DFT results

PbMn2Br6, 2D form by r2SCAN => largest on-site spin moment 4.623 Bohr magnetons